First-principles data

1. AlTlSrSe4 in P4/nbm: MACE-MPA-0 (machine-learned potential) shear modulus (Hill average) 14.24 GPa, Young's modulus (Hill average) 36.57 GPa, elastic constant C11 43.41 GPa, elastic constant C12 21.01 GPa, elastic constant C13 14.08 GPa, elastic constant C33 72.41 GPa
2. BaMnZnF6 in P312: MACE-MPA-0 (machine-learned potential) shear modulus (Hill average) 19.48 GPa, Young's modulus (Hill average) 52.26 GPa, elastic constant C11 89.91 GPa, elastic constant C12 49.89 GPa, elastic constant C13 39.22 GPa, elastic constant C33 67.54 GPa
3. PtAlCu10 in P-62m: MACE-MPA-0 (machine-learned potential) shear modulus (Hill average) 45.43 GPa, Young's modulus (Hill average) 122.7 GPa, elastic constant C11 205.7 GPa, elastic constant C12 126.8 GPa, elastic constant C13 80.98 GPa, elastic constant C33 244.5 GPa
4. HfNiAg in I4mm: PET-OMat-S (machine-learned potential) shear modulus (Hill average) 51.87 GPa, Young's modulus (Hill average) 137.5 GPa, elastic constant C11 173.8 GPa, elastic constant C12 126.6 GPa, elastic constant C13 96.82 GPa, elastic constant C33 195.7 GPa
5. HfNbCN in I-4m2: MACE-MPA-0 (machine-learned potential) shear modulus (Hill average) 164.0 GPa, Young's modulus (Hill average) 414.7 GPa, elastic constant C11 602.2 GPa, elastic constant C12 161.2 GPa, elastic constant C13 141.6 GPa, elastic constant C33 552.7 GPa
6. V3ZrO8 in Cm: MACE-MPA-0 (machine-learned potential) shear modulus (Hill average) 49.43 GPa, Young's modulus (Hill average) 132.0 GPa, Poisson's ratio (Hill average) 0.335, longitudinal speed of sound in a polycrystal 7.080 km/s, transverse speed of sound in a polycrystal 3.527 km/s, elastic Debye temperature 501.7 K
7. BiLi4K2As in Pmm2: MACE-MPA-0+D3(BJ) (machine-learned potential) shear modulus (Hill average) 13.55 GPa, Young's modulus (Hill average) 33.95 GPa, highest zone-centre vibration of the computed cell 421.5 cm⁻¹, energy of mixing from KLi2As and KLi2Bi in the Pmmn structure 12.10 meV/atom, Poisson's ratio (Hill average) 0.253, longitudinal speed of sound in a polycrystal 3.528 km/s
8. Np2Pd2In in P4/mbm: CHGNet 0.3.0 (machine-learned potential) (remark: not the ground state; doubtful: it relaxed to a cell whose proportions differ from the given one's by over 8%) shear modulus (Hill average) 14.08 GPa, Young's modulus (Hill average) 40.21 GPa, elastic constant C11 106.7 GPa, elastic constant C12 85.00 GPa, elastic constant C13 86.56 GPa, elastic constant C33 105.8 GPa
9. AlCu in Pmma: PET-OMAD-S (machine-learned potential) shear modulus (Hill average) 39.36 GPa, Young's modulus (Hill average) 106.1 GPa, highest zone-centre vibration of the computed cell 317.0 cm⁻¹, Poisson's ratio (Hill average) 0.348, longitudinal speed of sound in a polycrystal 5.397 km/s, transverse speed of sound in a polycrystal 2.604 km/s [experiment: AlCu (body-centred orthorhombic): Young's modulus 138 GPa]
10. NiCoFe2 in Pmmm: EAM (force field) shear modulus (Hill average) 46.18 GPa, Young's modulus (Hill average) 124.9 GPa, Poisson's ratio (Hill average) 0.352, longitudinal speed of sound in a polycrystal 4.911 km/s, transverse speed of sound in a polycrystal 2.349 km/s, elastic Debye temperature 349.7 K
11. CdRbCl2Br in P4/mmm, lattice fixed to that of CsCdCl2Br: r2SCAN shear modulus (Hill average) 14.01 GPa, Young's modulus (Hill average) 36.36 GPa, elastic constant C11 54.70 GPa, elastic constant C12 18.60 GPa, elastic constant C13 16.89 GPa
12. C24H10F24N10Co2 in P-1: r2SCAN+rVV10 shear modulus (Hill average) 5.57 GPa, Young's modulus (Hill average) 14.45 GPa, Poisson's ratio (Hill average) 0.298
13. AlLaLi2O4 in I-42m: PBEsol shear modulus (Hill average) 54.62 GPa, Young's modulus (Hill average) 142.5 GPa, elastic constant C11 244.3 GPa, elastic constant C12 79.55 GPa, elastic constant C13 84.54 GPa
14. InAgTeSe in P21: MACE-MPA-0 (machine-learned potential) shear modulus (Hill average) 10.70 GPa, Young's modulus (Hill average) 29.21 GPa, highest zone-centre vibration of the computed cell 199.7 cm⁻¹, energy of mixing from AgInTe2 and AgInSe2 in the P21 structure 6.871 meV/atom, Poisson's ratio (Hill average) 0.365, longitudinal speed of sound in a polycrystal 3.016 km/s
15. Sn4PbMgSe5S in Pm: PBEsol shear modulus (Hill average) 24.16 GPa, Young's modulus (Hill average) 61.73 GPa, highest zone-centre vibration of the computed cell 217.5 cm⁻¹, Poisson's ratio (Hill average) 0.277, longitudinal speed of sound in a polycrystal 3.575 km/s, transverse speed of sound in a polycrystal 1.985 km/s
16. RuRhMnHf in P-42m: PET-OMat-S (machine-learned potential) shear modulus (Hill average) 80.33 GPa, Young's modulus (Hill average) 209.8 GPa, elastic constant C11 267.6 GPa, elastic constant C12 142.4 GPa, elastic constant C13 133.4 GPa, elastic constant C33 265.9 GPa
17. CaCu4Sb2 in P42/mnm: PET-MAD-S 1.6 (machine-learned potential) shear modulus (Hill average) 22.27 GPa, Young's modulus (Hill average) 61.07 GPa, elastic constant C11 88.23 GPa, elastic constant C12 68.32 GPa, elastic constant C13 68.92 GPa, elastic constant C33 137.7 GPa
18. CdCaNaP in F-43m: PET-OMAD-S (machine-learned potential) shear modulus (Hill average) 18.70 GPa, Young's modulus (Hill average) 48.27 GPa, elastic constant C11 64.95 GPa, elastic constant C12 25.15 GPa, elastic constant C44 17.94 GPa, Poisson's ratio (Hill average) 0.291
19. PbCd2Se3 in C2/c: PBEsol shear modulus (Hill average) 27.77 GPa, Young's modulus (Hill average) 72.64 GPa, Poisson's ratio (Hill average) 0.308, longitudinal speed of sound in a polycrystal 3.618 km/s, transverse speed of sound in a polycrystal 1.905 km/s, elastic Debye temperature 219.3 K
20. InCd2AgSe4 in Cm: PET-OMat-S (machine-learned potential) shear modulus (Hill average) 13.96 GPa, Young's modulus (Hill average) 37.70 GPa, Poisson's ratio (Hill average) 0.350, longitudinal speed of sound in a polycrystal 3.358 km/s, transverse speed of sound in a polycrystal 1.611 km/s, elastic Debye temperature 174.6 K
21. Zn3CdMgSe5 in R3m: SevenNet-0 (machine-learned potential) shear modulus (Hill average) 17.50 GPa, Young's modulus (Hill average) 47.04 GPa, elastic constant C11 74.08 GPa, elastic constant C12 41.05 GPa, elastic constant C13 33.67 GPa, elastic constant C33 88.10 GPa
22. BeCdSiO4 in I-4: SevenNet-0+D3(BJ) (machine-learned potential) shear modulus (Hill average) 51.30 GPa, Young's modulus (Hill average) 132.3 GPa, elastic constant C11 198.0 GPa, elastic constant C12 95.41 GPa, elastic constant C13 77.15 GPa, elastic constant C33 107.9 GPa
23. Ir2FeW in P4/mmm: MACE-MPA-0 (machine-learned potential) shear modulus (Hill average) 194.0 GPa, Young's modulus (Hill average) 482.2 GPa, elastic constant C11 529.4 GPa, elastic constant C12 220.0 GPa, elastic constant C13 202.1 GPa, elastic constant C33 507.6 GPa
24. MoW2Si in Ama2: PET-MAD-S 1.6 (machine-learned potential) shear modulus (Hill average) 142.9 GPa, Young's modulus (Hill average) 359.1 GPa, Poisson's ratio (Hill average) 0.256, longitudinal speed of sound in a polycrystal 5.619 km/s, transverse speed of sound in a polycrystal 3.216 km/s, elastic Debye temperature 433.5 K
25. Ca2Cs2PSb in P4mm: PBEsol shear modulus (Hill average) 10.98 GPa, Young's modulus (Hill average) 27.83 GPa, elastic constant C11 42.85 GPa, elastic constant C12 6.80 GPa, elastic constant C13 12.67 GPa, elastic constant C33 30.49 GPa
26. Ru3Mn3Nb2TaTi3 in Cmm2: PET-OMat-S (machine-learned potential) shear modulus (Hill average) 93.75 GPa, Young's modulus (Hill average) 244.2 GPa, highest zone-centre vibration of the computed cell 326.9 cm⁻¹, energy of mixing from TiNbMnRu and TiTaMnRu in the P4mm structure 0.813 meV/atom, Poisson's ratio (Hill average) 0.302, longitudinal speed of sound in a polycrystal 5.971 km/s
27. Cs3Li3Sb2 in R-3m: MACE-MPA-0 (machine-learned potential) shear modulus (Hill average) 6.97 GPa, Young's modulus (Hill average) 17.93 GPa, elastic constant C11 22.52 GPa, elastic constant C12 6.29 GPa, elastic constant C13 10.32 GPa, elastic constant C33 30.53 GPa
28. Sn3AgBa in I4mm: PET-OMat-S (machine-learned potential) shear modulus (Hill average) 13.67 GPa, Young's modulus (Hill average) 37.06 GPa, elastic constant C11 55.70 GPa, elastic constant C12 44.95 GPa, elastic constant C13 29.68 GPa, elastic constant C33 64.67 GPa
29. CdMg2BN3 in P63/mmc: SevenNet-0 (machine-learned potential) shear modulus (Hill average) 27.58 GPa, Young's modulus (Hill average) 74.87 GPa, elastic constant C11 125.8 GPa, elastic constant C12 82.80 GPa, elastic constant C13 45.04 GPa, elastic constant C33 190.9 GPa
30. Sc2AuAl3 in Pmm2: MACE-MPA-0 (machine-learned potential) shear modulus (Hill average) 59.82 GPa, Young's modulus (Hill average) 146.3 GPa, Poisson's ratio (Hill average) 0.223, longitudinal speed of sound in a polycrystal 5.540 km/s, transverse speed of sound in a polycrystal 3.308 km/s, elastic Debye temperature 411.2 K
31. Pd2Ni7 in P-62m: PET-OMat-S (machine-learned potential) shear modulus (Hill average) 30.57 GPa, Young's modulus (Hill average) 86.86 GPa, elastic constant C11 250.6 GPa, elastic constant C12 193.8 GPa, elastic constant C13 109.7 GPa, elastic constant C33 317.3 GPa
32. Zr3HfCN3 in P3m1: SevenNet-l3i5 (machine-learned potential) shear modulus (Hill average) 121.1 GPa, Young's modulus (Hill average) 311.9 GPa, elastic constant C11 419.9 GPa, elastic constant C12 167.1 GPa, elastic constant C13 142.3 GPa, elastic constant C33 455.7 GPa